Calculated properties

Crystal  Symmetry  Functional  Result  experiment
C8H12NNaO10  P-1  r2SCAN+rVV10 shifted to the HSE06 gap  RI (long-wavelength limit) 1.67; ε_inf 2.80; index of refraction at 589 nm 1.71; zero-frequency electronic birefringence Δn(0) 0.242; optical anisotropy Δn (589 nm) 0.275; V_d 21  -
Br7STi3  P3m1  r2SCAN+U+rVV10 shifted to the HSE06 gap  RI (long-wavelength limit) 2.19; ε_inf 4.81; index of refraction at 589 nm 2.38; zero-frequency electronic birefringence Δn(0) 0.148; optical anisotropy Δn (589 nm) 0.275; absorption threshold for vertical transitions at α = 1 μm⁻¹ 2.26 eV  -
Br5Fr2P  I4mm  r2SCAN+rVV10 shifted to the HSE06 gap  RI (long-wavelength limit) 1.97; ε_inf 3.90; index of refraction at 589 nm 2.08; zero-frequency electronic birefringence Δn(0) 0.230; optical anisotropy Δn (589 nm) 0.313; V_d 11  -
EuF3  P-3m1  r2SCAN shifted to the HSE06 gap  RI (long-wavelength limit) 1.50; ε_inf 2.24; index of refraction at 589 nm 1.51; zero-frequency electronic birefringence Δn(0) 0.052; optical anisotropy Δn (589 nm) 0.059; V_d 67  EuF3 (Pnma): refractive index = 1.59 (at 589 nm)
Cs2Na2P2S6  C2/m  r2SCAN+rVV10 shifted to the HSE06 gap  RI (long-wavelength limit) 1.93; ε_inf 3.72; index of refraction at 589 nm 1.99; zero-frequency electronic birefringence Δn(0) 0.101; optical anisotropy Δn (589 nm) 0.108; V_d 21  -
Br6NaW  C2/c  r2SCAN+U+rVV10 shifted to the HSE06 gap  RI (long-wavelength limit) 2.41; ε_inf 5.83; index of refraction at 589 nm 2.07; zero-frequency electronic birefringence Δn(0) 0.262; optical anisotropy Δn (589 nm) 0.386; absorption threshold for vertical transitions at α = 1 μm⁻¹ 1.44 eV  -
B2Cd3O8Pt  C2/m  r2SCAN shifted to the HSE06 gap  RI (long-wavelength limit) 2.04; ε_inf 4.17; index of refraction at 589 nm 2.10; zero-frequency electronic birefringence Δn(0) 0.092; optical anisotropy Δn (589 nm) 0.106; V_d 22  -
O3TaZn  P-1  r2SCAN shifted to the HSE06 gap  RI (long-wavelength limit) 2.26; ε_inf 5.11; index of refraction at 589 nm 2.40; zero-frequency electronic birefringence Δn(0) 0.286; optical anisotropy Δn (589 nm) 0.400; V_d 9.2  -
Cl4LiY  I4_1/a  r2SCAN shifted to the HSE06 gap  RI (long-wavelength limit) 1.81; ε_inf 3.26; index of refraction at 589 nm 1.84; zero-frequency electronic birefringence Δn(0) 0.011; optical anisotropy Δn (589 nm) 0.012; V_d 40  -
Cl2I4Tl2Zr  C2/m  r2SCAN+rVV10 shifted to the HSE06 gap  RI (long-wavelength limit) 2.32; ε_inf 5.38; index of refraction at 589 nm 2.50; zero-frequency electronic birefringence Δn(0) 0.095; optical anisotropy Δn (589 nm) 0.155; absorption threshold for vertical transitions at α = 1 μm⁻¹ 2.86 eV  -
F6In2Si  P6_3mc  r2SCAN shifted to the HSE06 gap  RI (long-wavelength limit) 1.75; ε_inf 3.07; index of refraction at 589 nm 1.80; zero-frequency electronic birefringence Δn(0) 0.013; optical anisotropy Δn (589 nm) 0.014; V_d 20  -
AuKNa2S2  Pnnm  r2SCAN+rVV10 shifted to the HSE06 gap  RI (long-wavelength limit) 2.06; ε_inf 4.24; index of refraction at 589 nm 2.15; zero-frequency electronic birefringence Δn(0) 0.269; optical anisotropy Δn (589 nm) 0.312; V_d 16  -
KNaMgO2  C2/c  r2SCAN shifted to the HSE06 gap  RI (long-wavelength limit) 1.62; ε_inf 2.63; index of refraction at 589 nm 1.65; zero-frequency electronic birefringence Δn(0) 0.011; optical anisotropy Δn (589 nm) 0.010; V_d 31  -
Cs2Cu2S4Ti  P4_2/mcm  r2SCAN+rVV10 shifted to the HSE06 gap  RI (long-wavelength limit) 2.30; ε_inf 5.27; index of refraction at 589 nm 2.45; zero-frequency electronic birefringence Δn(0) 0.180; optical anisotropy Δn (589 nm) 0.242; absorption threshold for vertical transitions at α = 1 μm⁻¹ 3.02 eV  -
GdS2Tl  P6_3/mmc  r2SCAN+rVV10 shifted to the HSE06 gap  RI (long-wavelength limit) 2.61; ε_inf 6.80; index of refraction at 589 nm 2.80; zero-frequency electronic birefringence Δn(0) 0.052; optical anisotropy Δn (589 nm) 0.060; absorption threshold for vertical transitions at α = 1 μm⁻¹ 3.16 eV  -
BeO7Si2Sr2  P-42_1m  r2SCAN shifted to the HSE06 gap  RI (long-wavelength limit) 1.66; ε_inf 2.74; index of refraction at 589 nm 1.67; zero-frequency electronic birefringence Δn(0) 0.024; optical anisotropy Δn (589 nm) 0.025; V_d 74  -
Ba2CaF6  Immm  r2SCAN shifted to the HSE06 gap  RI (long-wavelength limit) 1.50; ε_inf 2.25; index of refraction at 589 nm 1.51; zero-frequency electronic birefringence Δn(0) 0.005; optical anisotropy Δn (589 nm) 0.005; V_d 93  -
ordered Mg0.5Zn0.5Ni2O4  C2/m  r2SCAN+U shifted to the HSE06 gap  RI (long-wavelength limit) 2.37; ε_inf 5.63; index of refraction at 589 nm 2.58; zero-frequency electronic birefringence Δn(0) 0.282; optical anisotropy Δn (589 nm) 0.366; absorption threshold for vertical transitions at α = 1 μm⁻¹ 2.61 eV  -
C10H12CuN4O4  P2_1/c  r2SCAN+rVV10 shifted to the HSE06 gap  RI (long-wavelength limit) 1.65; ε_inf 2.71; index of refraction at 589 nm 1.67; zero-frequency electronic birefringence Δn(0) 0.156; optical anisotropy Δn (589 nm) 0.167; V_d 45  -
chursinite (AsHg3O4)  -  r2SCAN shifted to the HSE06 gap  RI (long-wavelength limit) 2.29; ε_inf 5.23; index of refraction at 589 nm 2.45; zero-frequency electronic birefringence Δn(0) 0.145; optical anisotropy Δn (589 nm) 0.196; absorption threshold for vertical transitions at α = 1 μm⁻¹ 2.72 eV  -
RbHgAsCl6  P312  r2SCAN+rVV10 shifted to the HSE06 gap  RI (long-wavelength limit) 1.92; ε_inf 3.69; index of refraction at 589 nm 1.99; zero-frequency electronic birefringence Δn(0) 0.030; optical anisotropy Δn (589 nm) 0.037; V_d 18  -
GdO9Ta3  P-1  r2SCAN shifted to the HSE06 gap  RI (long-wavelength limit) 2.10; ε_inf 4.43; index of refraction at 589 nm 2.16; zero-frequency electronic birefringence Δn(0) 0.022; optical anisotropy Δn (589 nm) 0.025; V_d 28  -
Ca2OSe  P4/nmm  r2SCAN shifted to the HSE06 gap  RI (long-wavelength limit) 2.10; ε_inf 4.40; index of refraction at 589 nm 2.18; zero-frequency electronic birefringence Δn(0) 0.054; optical anisotropy Δn (589 nm) 0.069; V_d 19  -
AgBr7Cs2  I4/mmm  r2SCAN+rVV10 shifted to the HSE06 gap  RI (long-wavelength limit) 4.64; ε_inf 21.5; zero-frequency electronic birefringence Δn(0) 3.327; optical anisotropy Δn (589 nm) 1.167; absorption threshold for vertical transitions at α = 1 μm⁻¹ 0.50 eV  -
CoFeO8Sr4  Cmmm  r2SCAN+U shifted to the HSE06 gap  RI (long-wavelength limit) 2.84; ε_inf 8.08; index of refraction at 589 nm 1.82; zero-frequency electronic birefringence Δn(0) 0.537; optical anisotropy Δn (589 nm) 1.120; absorption threshold for vertical transitions at α = 1 μm⁻¹ 1.41 eV  -
Sc7Cl12  R3  r2SCAN shifted to the HSE06 gap  RI (long-wavelength limit) 2.50; ε_inf 6.25; index of refraction at 589 nm 2.66; zero-frequency electronic birefringence Δn(0) 0.243; optical anisotropy Δn (589 nm) 0.483; absorption threshold for vertical transitions at α = 1 μm⁻¹ 1.39 eV  -
Mn2NbNi3O24P6  P1  r2SCAN+U shifted to the HSE06 gap  RI (long-wavelength limit) 2.82; ε_inf 7.96; index of refraction at 589 nm 1.29; zero-frequency electronic birefringence Δn(0) 1.081; optical anisotropy Δn (589 nm) 0.615; absorption threshold for vertical transitions at α = 1 μm⁻¹ 0.79 eV  -
Li2MgCdCl6  R3  r2SCAN shifted to the HSE06 gap  RI (long-wavelength limit) 1.76; ε_inf 3.10; index of refraction at 589 nm 1.79; zero-frequency electronic birefringence Δn(0) 0.004; optical anisotropy Δn (589 nm) 0.004; V_d 43  -
Sc2GaF9  P-3m1  r2SCAN shifted to the HSE06 gap  RI (long-wavelength limit) 1.41; ε_inf 1.99; index of refraction at 589 nm 1.42; zero-frequency electronic birefringence Δn(0) 0.001; optical anisotropy Δn (589 nm) 0.001; V_d 83  -
CdHPRb2  P2_1/m  r2SCAN+rVV10 shifted to the HSE06 gap  RI (long-wavelength limit) 2.29; ε_inf 5.24; index of refraction at 589 nm 2.63; zero-frequency electronic birefringence Δn(0) 0.380; optical anisotropy Δn (589 nm) 0.618; absorption threshold for vertical transitions at α = 1 μm⁻¹ 2.53 eV  -
SmFe3(BO3)4  R32  r2SCAN+U shifted to the HSE06 gap  RI (long-wavelength limit) 1.92; ε_inf 3.70; index of refraction at 589 nm 1.98; zero-frequency electronic birefringence Δn(0) 0.079; optical anisotropy Δn (589 nm) 0.088; V_d 23  -
vesignieite BaCu3H2O10V2  C2/m  r2SCAN shifted to the HSE06 gap  RI (long-wavelength limit) 1.99; ε_inf 3.96; index of refraction at 589 nm 2.04; zero-frequency electronic birefringence Δn(0) 0.068; optical anisotropy Δn (589 nm) 0.072; V_d 26  BaCu3H2O10V2 (vesignieite): refractive index = 2.04 (single crystal, at 589 nm, least principal value)